Computed values

DFT-r2SCAN predicts that FeH8Mg2Na2 (space group Pbam, #55) has a ΔE(VB1–VB2) of 0.00 eV.

r²SCAN + SOC predicts that electron carriers in In2N2Sr (space group P63/mmc, #194) (remark: The undoped crystal's own electrons and holes change the coefficient by 10 μV/K or more up to 10¹⁸ per cm³ at 900 K, and the second set's often at heavier doping and lower temperature too. Those values hang on the gap, and on giving electrons and holes the same relaxation time. r2SCAN usually makes a gap too narrow. HSE06 gives these bands a gap of 1.12 eV) has a Seebeck coefficient at 900 K and a carrier concentration of 1e+18 cm⁻³ of -301 μV K⁻¹ and a Seebeck coefficient at 900 K and a carrier concentration of 1e+19 cm⁻³ of -189 μV K⁻¹.